DFT results

GGA-PBEsol predicts that a (0 0 1)-oriented NiCo4 surface (Immm, #71) (18.3 Å film) has a ⟨dNN⟩ of 2.401 Å, a film thickness (nucleus to nucleus) of 16.89 Å and a shortest nearest-neighbor distance of 2.348 Å. r²SCAN+rVV10 predicts that W2ZrS5Se (Cm, #8) (+2.25% biaxial strain in the (001) plane, other dimensions held) has a ⟨dNN⟩ of 2.463 Å, a minimum distance from W to its nearest neighbors of 2.381 Å and a longest center-to-vertex distance in the W coordination polyhedron of 2.833 Å. r²SCAN gives Sn2Ir (Fm-3m, #225) (+1.5% biaxial strain in the (110) plane, other dimensions held) a ⟨dNN⟩ of 2.781 Å, a minimum distance from Ir to its nearest neighbors of 2.781 Å and a longest center-to-vertex distance in the Ir coordination polyhedron of 2.795 Å. GGA-PBEsol predicts that a (0 1 0)-oriented SnIrTe4 surface (C2/m, #12) (6.1 Å film) has a ⟨dNN⟩ of 2.640 Å, a film thickness (nucleus to nucleus) of 4.538 Å and a shortest nearest-neighbor distance of 2.521 Å. HSE06+D3 predicts that PH4Br (phosphonium bromide) (P4/nmm, #129) (+3% shear strain between [100] and [001]) has a ⟨dNN⟩ of 1.595 Å, a minimum distance from Br to its nearest neighbors of 2.568 Å and a longest center-to-vertex distance in the Br coordination polyhedron of 2.684 Å. r²SCAN gives the (001) surface of TiTaSn (I4/mmm) (7.3 Å film) a ⟨dNN⟩ of 2.820 Å, a film thickness (nucleus to nucleus) of 4.578 Å and a shortest nearest-neighbor distance of 2.818 Å. HSE predicts that LaBaNaBr6 (P3, #143) (+1% biaxial strain in the (0001) plane, other dimensions held) has a ⟨dNN⟩ of 3.152 Å, a minimum distance from La to its nearest neighbors of 3.135 Å and a longest center-to-vertex distance in the La coordination polyhedron of 3.199 Å. r²SCAN gives Al6NiIr3Co2 (Pm, #6) (on the lattice of Co2Cu3NiAl6) a ⟨dNN⟩ of 2.460 Å and a mean distance between the iridium site and the 14 closest atoms of 2.692 Å. GGA-PBEsol gives Cr8N (P42/mnm, #136) (on the lattice of V8N) a ⟨dNN⟩ of 2.167 Å and a mean radius of the first coordination shell around the chromium site of 2.479 Å. r²SCAN gives a (1 1 1)-oriented RhIr3 surface (Pm-3m, #221) (8.8 Å film) a ⟨dNN⟩ of 2.676 Å, a film thickness (nucleus to nucleus) of 6.537 Å and a shortest nearest-neighbor distance of 2.675 Å. r²SCAN+D3(BJ) predicts that TaSnTiS6 (R3, #146) (+1.6% biaxial strain in the (0001) plane, other dimensions held) has a ⟨dNN⟩ of 2.426 Å, a minimum distance from S to its nearest neighbors of 2.402 Å and a longest center-to-vertex distance in the S coordination polyhedron of 2.631 Å.